Computed values

Formula & Symmetry & Theory & Result \\
\hline
orthorhombic Mg8RhPd2 & Immm, #71 & r2SCAN & energy above hull 23 meV/atom; cohesive energy 2.88 eV/atom; states at Fermi level 0.38 per eV per atom; unenhanced Sommerfeld coefficient 9.8 mJ/(mol K²); density 4.24 g/cm³ \\
tetragonal Ag2BiCl6 & P4_2/mnm, #136 & r²SCAN+rVV10 & energy above hull 29 meV/atom; cohesive energy 2.73 eV/atom; states at Fermi level 0.47 per eV per atom; unenhanced Sommerfeld coefficient 9.99 mJ/(mol K²); density 4.53 g/cm³; formation energy with spin-orbit coupling -0.825 eV/atom \\
CuAsO3 & Pmma & r²SCAN+rVV10 & energy above hull 122 meV/atom; cohesive energy 4.16 eV/atom; states at Fermi level 0.06 per eV per atom; unenhanced Sommerfeld coefficient 0.70 mJ/(mol K²); density 5.05 g/cm³ \\
monoclinic Sn4PSe3 & P2/c, #13 & r²SCAN+rVV10 & energy above hull 63 meV/atom; cohesive energy 3.50 eV/atom; states at Fermi level 0.34 per eV per atom; unenhanced Sommerfeld coefficient 6.40 mJ/(mol K²); density 6.13 g/cm³; formation energy with spin-orbit coupling -0.302 eV/atom \\
tetragonal La3Y & I4/mmm, #139 & r2SCAN & energy above hull 34 meV/atom; cohesive energy 3.94 eV/atom; states at Fermi level 1.63 per eV per atom; unenhanced Sommerfeld coefficient 15.40 mJ/(mol K²); density 5.79 g/cm³ \\
SrAg2ZnIn & Imm2 & r2SCAN & energy above hull 50 meV/atom; cohesive energy 2.55 eV/atom; states at Fermi level 0.40 per eV per atom; unenhanced Sommerfeld coefficient 4.75 mJ/(mol K²); density 6.86 g/cm³ \\
monoclinic Y4Ni3Pt & Pm, #6 & r2SCAN & energy above hull 1 meV/atom; cohesive energy 5.13 eV/atom; states at Fermi level 0.70 per eV per atom; unenhanced Sommerfeld coefficient 13.20 mJ/(mol K²); density 7.30 g/cm³; formation energy with spin-orbit coupling -0.613 eV/atom \\
Ni5CuGa6 & Cmmm & r2SCAN & energy above hull 73 meV/atom; cohesive energy 3.99 eV/atom; states at Fermi level 0.34 per eV per atom; unenhanced Sommerfeld coefficient 9.7 mJ/(mol K²); density 8.87 g/cm³ \\
orthorhombic LaPd2In5 & Immm, #71 & r2SCAN & energy above hull 46 meV/atom; cohesive energy 3.61 eV/atom; states at Fermi level 0.36 per eV per atom; unenhanced Sommerfeld coefficient 6.80 mJ/(mol K²); density 8.35 g/cm³ \\
orthorhombic Sc2SnAs & Cmcm, #63 & r2SCAN & energy above hull 51 meV/atom; cohesive energy 4.64 eV/atom; states at Fermi level 0.37 per eV per atom; unenhanced Sommerfeld coefficient 3.48 mJ/(mol K²); density 5.28 g/cm³; formation energy with spin-orbit coupling -1.095 eV/atom \\
Ir2Pt & P-3m1 & r2SCAN & energy above hull 47 meV/atom; cohesive energy 6.60 eV/atom; states at Fermi level 1.11 per eV per atom; unenhanced Sommerfeld coefficient 7.83 mJ/(mol K²); density 22.02 g/cm³; formation energy with spin-orbit coupling 0.048 eV/atom \\
rhombohedral Bi2AsP & R3m, #160 & r²SCAN+rVV10 & energy above hull 94 meV/atom; cohesive energy 2.85 eV/atom; states at Fermi level 0.10 per eV per atom; unenhanced Sommerfeld coefficient 0.96 mJ/(mol K²); density 7.69 g/cm³; formation energy with spin-orbit coupling 0.139 eV/atom \\